- AcUHfS6 [P-31c]: r²SCAN+rVV10 volume 26.9 Å³/atom
- Cs2CuI2Cl4 [I4/mmm]: r²SCAN+rVV10 n-type DOS effective mass 1.2 m_0, conduction-band effective DOS at 300 K 3.5e+19 per cm³, energy offset of the next same-spin conduction band 0.02 eV, absolute energy difference between the majority- and minority-spin conduction band edges 0.03 eV, mh* 1.4 m_0, mdh* 3.6 m_0
- Cs2Bi2ZnS5 [Pnma]: r²SCAN shifted to the HSE06 gap + SOC computed absorption edge offset above Eg 0.08 eV, lowest photon energy with direct absorption coefficient α_dir ≥ 10 μm⁻¹ 2.52 eV, optical absorption coefficient for vertical transitions at a wavelength of 589 nm 5.2 per μm, ideal solar conversion efficiency of a 0.5 micron thick PV cell without phonon-assisted absorption 24.2 %
- In4AlGaN6 [Pm], +2% uniaxial strain along [100], other dimensions held: GFN1-xTB (tight binding) lowest zone-centre optic mode frequency (negative when imaginary) 62.09 1/cm
- Ca2NbN3 [C2/c], (110) surface, 10.8 Å film: vdW-DF3-opt2 E_vac − E_CBM 1.84 eV
- ScZr3 [Pmm2]: r²SCAN Vzz(Sc) 1.96 ×10²¹ V/m², EFG asymmetry parameter η at the Sc site 0.72, abs(CQ) for Sc 10.5 MHz, highest Sc NQR frequency 2.12 MHz
- CaFeB [P4/nmm]: r²SCAN+rVV10 computed energy band gap 0.00 eV
- Ba3Cu2Au4 [C2/m]: r²SCAN reflectance at 450 nm 42 %, reflectance at 550 nm 45 %, reflectance at 633 nm 50 %, reflectance at 650 nm 50 %